Simulation summary

Formula	Symmetry	Method	ΔE_hull [meV atom⁻¹]	Total density of states (TDOS) at E_F [per eV per atom]	Unenhanced Sommerfeld coefficient γ [mJ/(mol K²)]	ρ_calc [g/cc]	SOC-corrected formation energy [eV atom⁻¹]
V3ICl7	P3m1	r2SCAN+U+rVV10	37	0.31	7.9	3.19	-1.391